Computed values

When rock salt EuSe (space group Fm-3m) is calculated with HSE06+D3, the spin magnetic moment μS on the europium atom is 6.90 μ_B. When EuSe (Fm-3m) is measured, the ordered moment is 6.96 μB (NaCl type, for Eu, extrapolated to 0 K).